Calculated properties

## ilmenite-type zinc metatitanate
r²SCAN+rVV10 results
mean electron effective mass: 3.63 m_e